scandium aluminum nitride ScAl3N4 (Cm) / r2SCAN / hydrogenic donor ionization energy E_D 56.2 meV / donor Bohr radius 13.3 Å / effective static dielectric constant seen by a point charge 9.6